DFT results

r²SCAN+rVV10 predicts that La$_8$GeP$_5$ (space group No. 82) has a states at the Fermi level of 0.95 per eV per atom.
DFT (r2SCAN) gives NiPdP (space group No. 189) a states at the Fermi level of 0.62 per eV per atom.
r²SCAN+rVV10 gives La$_8$GeSb$_5$ (space group No. 82) a states at the Fermi level of 1.09 per eV per atom.
DFT (r2SCAN) predicts that ZrTiMn2 (space group P4/mmm) has a states at the Fermi level of 1.13 per eV per atom.
DFT (r2SCAN) gives Ag$_3$Te (space group No. 139) a states at the Fermi level of 0.16 per eV per atom.
DFT (r2SCAN) predicts that Sr$_2$CuZn$_6$Al (space group No. 166) has a states at the Fermi level of 0.47 per eV per atom.
DFT (r2SCAN) predicts that Sc3Ti4 (space group P63/m) has a states at the Fermi level of 0.93 per eV per atom.
DFT (r2SCAN) gives Y7SbS5 (space group Cmcm) a states at the Fermi level of 0.57 per eV per atom.
DFT (r2SCAN) predicts that SrHfTiIr$_2$ (space group No. 119) has a states at the Fermi level of 0.77 per eV per atom.
DFT (r2SCAN) predicts that Fe$_2$PdP (space group No. 63) has a states at the Fermi level of 0.34 per eV per atom.
DFT (r2SCAN) gives ordered CoSb$_{0.25}$As$_{0.75}$ (space group No. 6) a states at the Fermi level of 0.48 per eV per atom.
r²SCAN+rVV10 gives BaAgAuSb$_2$ (space group No. 119) a states at the Fermi level of 0.25 per eV per atom.
DFT (r2SCAN) gives La$_5$Ni$_2$ (space group No. 15) a states at the Fermi level of 1.05 per eV per atom.
DFT (r2SCAN) predicts that Ba2Pd4In3Bi (space group P-4m2) has a states at the Fermi level of 0.42 per eV per atom.
DFT (r2SCAN) gives Pt$_5$InP (space group No. 123) a states at the Fermi level of 0.18 per eV per atom.
DFT (r2SCAN) gives La$_2$Mg$_{12}$Ga$_7$ (space group No. 147) a states at the Fermi level of 0.38 per eV per atom.
DFT (r2SCAN) gives Ta2V3Ge (space group P63/mmc) a states at the Fermi level of 1.14 per eV per atom.
DFT (r2SCAN) gives V$_2$CrZn (space group No. 123) a states at the Fermi level of 0.26 per eV per atom.
DFT (r2SCAN) predicts that CrFe2AlB4 (space group Pmmm) has a states at the Fermi level of 0.32 per eV per atom.
DFT (r2SCAN) predicts that Sc6Rh5Si (space group Cmmm) has a states at the Fermi level of 0.36 per eV per atom.
DFT (r2SCAN) gives Zr$_6$Ge$_2$Si (space group No. 189) a states at the Fermi level of 0.48 per eV per atom.
DFT (r2SCAN) predicts that BaAu$_3$In (space group No. 63) has a states at the Fermi level of 0.35 per eV per atom.
DFT (r2SCAN) predicts that YPdSi2 (space group Cmcm) has a states at the Fermi level of 0.31 per eV per atom.
DFT (r2SCAN) predicts that Ca$_5$YPd$_6$ (space group No. 65) has a states at the Fermi level of 0.26 per eV per atom.
DFT (r2SCAN) gives Zr3Ni2AuAl3 (space group P-62m) a states at the Fermi level of 0.48 per eV per atom.
DFT (r2SCAN) gives MgPdSn$_3$ (space group No. 12) a states at the Fermi level of 0.32 per eV per atom.
DFT (r2SCAN) predicts that Mg$_8$CoAg$_2$ (space group No. 71) has a states at the Fermi level of 0.35 per eV per atom.
DFT (r2SCAN) gives ordered Ba$_{0.5}$Sr$_{0.5}$AuIn (space group No. 164) a states at the Fermi level of 0.81 per eV per atom.
DFT (r2SCAN) predicts that Sc$_4$SiN$_3$ (space group No. 194) has a states at the Fermi level of 0.14 per eV per atom.
DFT (r2SCAN) gives La$_2$RhAg$_2$ (space group No. 12) a states at the Fermi level of 0.57 per eV per atom.
DFT (r2SCAN) predicts that Ni$_5$Cu$_7$ (space group No. 65) has a states at the Fermi level of 0.67 per eV per atom.
r²SCAN+U predicts that SrNi$_3$Rh$_4$O$_{12}$ (space group No. 204) has a states at the Fermi level of 0.36 per eV per atom.